Computed values

SiSbH (P3m1); PBEsol+D3(BJ) (remark: doubtful: it relaxed to a cell whose proportions differ from the given one's by over 8%); unit cell volume (Z = 1): 61.82 Å³; volume per atom: 20.61 Å³